We ran r²SCAN on a nearest-neighbor S_N–N_i pair in 2H-AlN (remark: the host may rearrange around S_N–N_i(-2)) and found that its binding energy for (S_N–N_i)²⁻ from S_N⁺ + N_i³⁻ (energy cost of separating the pair) is 1.80 eV.
We ran PBE0 on a nearest-neighbor Hf_La–V_La pair in hexagonal La2O3 (P-3m1, No. 164) (remark: the host may rearrange around v_La(0)) and found that its binding energy for (Hf_La–V_La)⁺ from Hf_La⁺ + V_La⁰ (energy cost of separating the pair) is 0.55 eV.
When a nearest-neighbor Au_Si–Cr_i pair in Si-I is calculated with HSE06, the binding energy for Fermi level at the valence band maximum (energy cost of separating the pair) is 0.77 eV, the binding energy for Fermi level in the middle of the gap (energy cost of separating the pair) is 1.29 eV, the binding energy for Fermi level at the conduction band minimum (energy cost of separating the pair) is 1.52 eV and the binding energy for neutral pair from neutral constituents (energy cost of separating the pair) is 1.85 eV.
We ran HSE06 on a nearest-neighbor Li_Ga–Zn_Ga pair in beta-Ga2O3 (C2/m, No. 12) and found that its binding energy for (Li_Ga–Zn_Ga)⁰ from Li_Ga⁺ + Zn_Ga⁻ (energy cost of separating the pair) is 0.94 eV, its binding energy for (Li_Ga–Zn_Ga)⁻ from Li_Ga⁰ + Zn_Ga⁻ (energy cost of separating the pair) is 0.37 eV, its binding energy for (Li_Ga–Zn_Ga)²⁻ from Li_Ga⁻ + Zn_Ga⁻ (energy cost of separating the pair) is -0.13 eV and its binding energy for (Li_Ga–Zn_Ga)³⁻ from Li_Ga²⁻ + Zn_Ga⁻ (energy cost of separating the pair) is -0.81 eV.
We ran r²SCAN on a nearest-neighbor C_Si–Sc_Si pair in 4H-CSi and found that its binding energy for (C_Si–Sc_Si)⁰ from C_Si⁰ + Sc_Si⁰ (energy cost of separating the pair) is 0.73 eV and its binding energy for (C_Si–Sc_Si)⁻ from C_Si⁰ + Sc_Si⁻ (energy cost of separating the pair) is 0.08 eV.
When a nearest-neighbor Te_Sb–V_Sb pair in cubic GaSb is calculated with HSE06 (remark: the host may rearrange around Te_Sb–v_Sb(+2); Te_Sb–v_Sb can rearrange into a lower defect; v_Sb can rearrange into a lower defect), the binding energy for Fermi level at the valence band maximum (energy cost of separating the pair) is 0.04 eV.
We ran HSE06 on Fe on Ga's site next to Zn on Ga's site in wurtzite GaN (P63mc) and found that its binding energy for Fermi level at the valence band maximum (energy cost of separating the pair) is 0.36 eV, its binding energy for Fermi level in the middle of the gap (energy cost of separating the pair) is 0.04 eV, its binding energy for Fermi level at the conduction band minimum (energy cost of separating the pair) is -0.41 eV and its binding energy for neutral pair from neutral constituents (energy cost of separating the pair) is 0.36 eV.
When a nearest-neighbor Mg_Zn–N_O pair in GaInO4Zn (P2/m, No. 10) (ordered alloy) is calculated with r²SCAN (remark: Mg_Zn–N_O(+4) has rearranged away from the named sites; Mg_Zn–N_O(+4) may not be converged; N_O(+4) may not be converged), the binding energy for (Mg_Zn–N_O)⁴⁺ from Mg_Zn⁰ + N_O⁴⁺ (energy cost of separating the pair) is -0.70 eV.
We ran HSE06 on a nearest-neighbor H_i–H_i pair in cubic O3Y2 (Ia-3, No. 206) and found that its binding energy for (H_i–H_i)²⁺ from H_i⁺ + H_i⁺ (energy cost of separating the pair) is -0.24 eV, its binding energy for (H_i–H_i)⁰ from H_i⁻ + H_i⁺ (energy cost of separating the pair) is 0.41 eV and its binding energy for (H_i–H_i)²⁻ from H_i⁻ + H_i⁻ (energy cost of separating the pair) is -0.32 eV.
When B on N's site next to Mg on B's site in h-BN (P63/mmc) is calculated with r²SCAN, the binding energy for (B_N–Mg_B)⁺ from B_N⁰ + Mg_B⁺ (energy cost of separating the pair) is 4.85 eV, the binding energy for (B_N–Mg_B)⁰ from B_N⁰ + Mg_B⁰ (energy cost of separating the pair) is 3.32 eV and the binding energy for (B_N–Mg_B)⁻ from B_N⁰ + Mg_B⁻ (energy cost of separating the pair) is 2.40 eV.
We ran HSE06 on a nearest-neighbor B_Ge–C_Si pair in zinc blende Si0.5Ge0.5 (F-43m, No. 216) (ordered alloy) (remark: B_Ge–C_Si(-1) can rearrange into a lower defect; C_Si(0) can rearrange into a lower defect) and found that its binding energy for (B_Ge–C_Si)⁻ from B_Ge⁻ + C_Si⁰ (energy cost of separating the pair) is -0.62 eV.